Calculated properties

## ordered Ag2ZrSe1.5S1.5 (No. 8)
HSE06 hybrid DFT results
volume of the unit cell (24 atoms): 572.2 Å³
volume per atom: 23.84 Å³

## TiAl7 (Fm-3m)
vdW-DF-C09 results
unit-cell volume (Z = 4): 516.9 Å³

## BiLaBr6 (No. 146)
DFT (PBE) results
unit cell volume (hexagonal axes, Z = 3): 1085 Å³
volume per atom: 45.19 Å³

## SnRh2ZnO6 (No. 8)
r2SCAN+rVV10 results
volume of the unit cell (160 atoms): 1808 Å³
volume per atom: 11.30 Å³

## HgB2C8N8 (No. 164)
PBEsol+D3(BJ) results
conventional cell volume: 307.0 Å³
number of atoms in the cell: 19

## A15 PdV3
PET-OMAD-S (machine-learned potential) results
volume of the conventional unit cell (Z = 2): 107.0 Å³

## NaMnF3 (Pnma)
r2SCAN+U results
volume of the conventional unit cell (Z = 4): 252.6 Å³

## CuKH2 (No. 12)
DFT (PBEsol) results
unit cell volume: 247.4 Å³
number of formula units Z: 4

## BiSbO4 (I41/a)
r2SCAN meta-GGA results
cell volume V: 326.9 Å³
number of atoms in the cell: 24

## hexagonal perovskite Ta4Ba5O15
MACE-MPA-0 (machine-learned potential) results
unit cell volume: 359.2 Å³
number of formula units Z: 1

## Nb9VO25 (I-4)
r2SCAN meta-GGA results
unit cell volume (70 atoms): 952.0 Å³

## C10H6Al2F4N4 (No. 12)
rVV10 results
volume of the conventional unit cell (Z = 2): 606.6 Å³
volume per atom: 11.67 Å³

## Rh7Tm4Ge6 (No. 229)
r2SCAN meta-GGA results
volume of the conventional unit cell (34 atoms): 566.4 Å³

## ordered Hg0.8Zn0.2Se (No. 160)
DFT (PBEsol) results
cell volume V (hexagonal axes): 829.7 Å³
number of atoms in the cell: 30
volume per atom: 27.66 Å³

## ordered MoOBr3.5Cl0.5 (No. 1)
r2SCAN+D3(BJ) results
unit cell volume (12 atoms): 311.0 Å³
volume per atom: 25.92 Å³

## Cr5Se8 (No. 12)
r2SCAN meta-GGA results
unit-cell volume: 1122 Å³
number of atoms in the cell: 52

## Au3Sc2Ca (No. 123)
r2SCAN meta-GGA results
unit-cell volume (Z = 1): 124.0 Å³

## TiCr2Ag9 (P4/mmm)
HSE06 hybrid DFT results
cell volume (Z = 1): 214.6 Å³

## NbV2IrO8 (No. 65)
SevenNet-0 (machine-learned potential) results
volume of the conventional unit cell (Z = 2): 266.4 Å³
volume per atom: 11.10 Å³

## Pd2BaGeAs (No. 139)
r2SCAN meta-GGA results
volume of the unit cell (20 atoms): 421.4 Å³

## ZnSnSe3 (R-3)
DFT (PBEsol) results
unit-cell volume (hexagonal axes, 30 atoms): 734.5 Å³

## cubic TaC
optB86b-vdW results
cell volume: 88.80 Å³
number of atoms in the cell: 8
volume per atom: 11.10 Å³

## TiRb2Br5Cl (No. 107)
r2SCAN+rVV10 results
cell volume (Z = 2): 549.2 Å³

## GeO2 (No. 12)
r2SCAN meta-GGA results
conventional cell volume: 175.9 Å³
number of atoms in the cell: 18
volume per atom: 9.770 Å³